{"formula": "C24H24I2S2Si2", "sg": "P-1, triclinic", "xc": "r2SCAN+rVV10", "closest C–H contact distance [Å]": 1.08, "smallest carbon–carbon separation d_min [Å]": 1.36, "closest C–S contact distance [Å]": 1.74, "closest Si–C contact distance [Å]": 1.86, "closest C–I contact distance [Å]": 2.10}
{"formula": "CuPdScO4", "sg": "Imma", "xc": "r²SCAN", "ratio of bulk modulus to shear modulus": 3.20, "longitudinal elastic wave velocity (vl) [km/s]": 6.31, "speed of sound (transverse waves) [km/s]": 2.97, "vm [km/s]": 3.34, "Debye temperature [K]": 441, "κph,min [W m⁻¹ K⁻¹]": 1.3}
{"formula": "lanthanum bismuth oxide La2BiO5", "sg": "P2_1/c, monoclinic", "xc": "HSE06 + spin-orbit coupling", "intrinsic carrier concentration at 300 K [cm^-3]": 5.2e+18, "intrinsic carrier concentration at 600 K [cm^-3]": 4.8e+19, "intrinsic carrier concentration at 900 K [cm^-3]": 1.3e+20}
{"formula": "crystalline AgRe on amorphous HfO2", "xc": "r2SCAN with HSE06 band edges", "remark": "a learned potential made the glass; doubtful", "hole barrier height [eV]": 3.724}
{"formula": "barium niobium fluoride BaNbF7", "sg": "P2_1/m, monoclinic", "case": "(001) face, outermost layer F, subsurface F", "xc": "r²SCAN", "E − E_VBM of occupied surface states [eV]": 0.47, "isotropic surface stress f (tensile positive) [N/m]": 0.8}
{"formula": "BaSi6N8", "sg": "Imm2, orthorhombic", "case": "valence-band holes", "xc": "r2SCAN + spin-orbit coupling", "peak thermoelectric power factor per relaxation time at 300 K [×10¹⁰ W/(m K² s)]": 20, "peak thermoelectric power factor per relaxation time at 600 K [×10¹⁰ W/(m K² s)]": 35, "peak thermoelectric power factor per relaxation time at 900 K [×10¹⁰ W/(m K² s)]": 39}
{"formula": "γ-CaSO4", "sg": "P6_422, hexagonal", "xc": "r²SCAN", "magnitude of the S quadrupole coupling constant [MHz]": 0.432, "highest pure quadrupole resonance frequency of sulfur [MHz]": 0.237, "EFG tensor eigenvalue Vzz for O [×10²¹ V/m²]": 13.2, "EFG asymmetry parameter η at the O site": 0.11, "magnitude of the O quadrupole coupling constant [MHz]": 8.16, "highest pure quadrupole resonance frequency of oxygen [MHz]": 2.44}
{"formula": "gamma-CaP2O6", "xc": "r²SCAN", "remark": "signs depend on the cell's orientation", "NLO coefficient d13 [pm/V]": -0.09, "NLO coefficient d11 [pm/V]": -0.08, "NLO coefficient d33 [pm/V]": 0.07, "NLO coefficient d31 [pm/V]": 0.06, "NLO coefficient d12 [pm/V]": 0.06, "NLO coefficient d32 [pm/V]": 0.04}
{"formula": "SrLa2Se4", "sg": "I-42d", "case": "at 300 K", "xc": "r2SCAN+rVV10", "lattice thermal conductivity along the a axis [W m⁻¹ K⁻¹]": 1.8, "b-axis lattice thermal conductivity [W m⁻¹ K⁻¹]": 1.8, "κph ∥ c [W m⁻¹ K⁻¹]": 1.8}
{"formula": "Rb5RhSeO2", "sg": "P4/mmm, tetragonal", "xc": "GGA-PBEsol", "maximum site-projected spin moment [μ_B]": 0.972}
{"formula": "potassium lithium lead oxide K3LiPb2O6", "sg": "C2/m, monoclinic", "xc": "HSE", "calculated Eg^dir [eV]": 2.93, "calculated energy gap including spin-orbit interaction [eV]": 2.83, "calculated direct gap Eg,dir with spin-orbit coupling included [eV]": 2.93}
{"formula": "lanthanum cobalt manganese oxide La4Co3MnO12", "sg": "P-1, triclinic", "case": "300 K", "xc": "r2SCAN+U", "cubic anharmonic force as a percentage of the harmonic force at classical thermal displacements": 15, "Γ_4ph as a percentage of Γ_total for heat-carrying phonons": 5, "percentage contribution of tunneling to thermal conductivity": 15}
{"formula": "lithium nickel chloride Li2NiCl5", "sg": "Cmcm, orthorhombic", "xc": "r2SCAN+U+rVV10", "magnitude of the Ni quadrupole coupling constant [MHz]": 7.18, "highest pure quadrupole resonance frequency of nickel [MHz]": 3.59}
{"formula": "FeIr3", "sg": "Pm-3m", "xc": "r²SCAN", "direction-averaged coefficient of linear thermal expansion (CLTE) at 300 K [ppm/K]": 8.3, "mean coefficient of linear thermal expansion from 300 to 1000 K [ppm/K]": 8.7, "fully quasi-harmonic thermal expansion coefficient at 300 K [ppm/K]": 8.7, "electronic contribution to the thermal expansion coefficient [ppm/K]": 0.1, "mode-averaged Grüneisen parameter ⟨γ⟩ at T = 300 K": 2.53, "(∂P/∂T)_V at 300 K [MPa/K]": 7.5}
{"formula": "Ag3In2SbSe6", "sg": "P-3m1, trigonal", "xc": "HSE", "calculated energy gap including spin-orbit interaction [eV]": 0.00}
{"formula": "sodium lithium zinc bromide Na2LiZnBr5", "sg": "Cmc2_1, orthorhombic", "xc": "HSE", "calculated E_gap [eV]": 4.58}